Simulation summary

Formula & Symmetry & Theory & Remark & Relative total energy (Fm-3m phase taken as zero) [meV per atom] \\
\hline
PtNiAl2 & I-4m2 & SCAN & doubtful: it includes the strain energy of another functional's geometry & 74.03 \\